compound; space group; theory; result
monoclinic LuNbO4 (lutetium orthoniobate); P21, no. 4; DFT (PBE); "unit-cell volume 141.5 Å³; number of formula units Z 2"
monoclinic Cd4Hg6Se4Te5S; Pm, no. 6; PET-OMat-S (machine-learned potential); cell volume (20 atoms) 661.4 Å³